Calculated properties

| Formula | Space group | Method | Remark | Result |
|---|---|---|---|---|
| Ba2Ni3PdP8 | P-4m2 | DFT (r2SCAN) | - | unit-cell volume (Z = 1) 253.0 Å³; volume per atom 18.07 Å³ |
| LaPdGe | Pnma | DFT (r2SCAN) | - | conventional cell volume (Z = 4) 266.0 Å³ |
| elpasolite Rb2NaSmF6 | - | DFT (r2SCAN) | - | unit cell volume 716.4 Å³; number of atoms in the cell 40 |
| ordered SrMgSi0.5Ge0.5 | Pmma | DFT (r2SCAN) | - | unit-cell volume (12 atoms) 312.0 Å³; volume per atom 26.00 Å³ |
| Cs3TlF4 | R3m | PET-MAD-S 1.6 (machine-learned potential) | - | cell volume V (hexagonal axes, Z = 3) 632.1 Å³; volume per atom 26.34 Å³ |
| TaTe5 | Cmcm | r2SCAN+rVV10 | - | volume of the conventional unit cell (Z = 4) 756.5 Å³ |
| tantalum iridium telluride (TaIrTe4) | Pmn21 | r2SCAN+rVV10 | - | unit cell volume 641.5 Å³; number of formula units Z 4 |
| Mg2Co4As3P | Amm2 | DFT (r2SCAN) | doubtful | volume of the unit cell 288.4 Å³; number of formula units Z 2 |